Simulation summary

chromium ditelluride (Pnnm); OFR2 (remark: not the ground state); total spin moment per formula unit 0.00 μB
Fe2Ni (C2/m); DFT (PBE); total spin moment per formula unit 5.67 μB
AgCd2GaS4 (Pmn21); HSEsol; total spin moment per formula unit 0.00 μB
MgMn2Rh3 (P4/mmm); LAK (remark: other calculations of this phase find no net moment); total spin moment per formula unit 8.39 μB
Rb4RhO4 (C2/m); hybrid DFT (HSE06) (remark: another spin order may be lower); total spin moment per formula unit 3.00 μB
RbLi(O2)2 (I-42d); DFT (r2SCAN) (remark: the magnetic order is undecided); total spin moment per formula unit 2.00 μB
Fe3Co4Pt3 (P3m1); DFT (PBEsol) (remark: another spin order may be lower); total spin moment per formula unit 15.82 μB
MnZn3Se4 (P-42m); DFT (r2SCAN); total spin moment per formula unit 0.00 μB
C16H24N2NiO14S2 (P-1); r²SCAN+rVV10; total spin moment per formula unit 2.00 μB
ZnAlSbTe (I212121); DFT (r2SCAN); total spin moment per formula unit 0.00 μB
Ba3BiBO3 (P63/mmc); r²SCAN+rVV10; total spin moment per formula unit 0.00 μB
LiCoSbO4 (Imma); DFT (r2SCAN); total spin moment per formula unit 0.00 μB
Mg3Ga2P4 (C2/c); r²SCAN+rVV10; total spin moment per formula unit 0.00 μB
PrAlGe (I41md); TM (remark: other calculations of this phase find no net moment); total spin moment per formula unit 2.24 μB
Y5Ni2Sb (I4/mcm); DFT (r2SCAN); total spin moment per formula unit 0.00 μB
Sr2Ni2O5 (Pbam); DFT (r2SCAN); total spin moment per formula unit 0.00 μB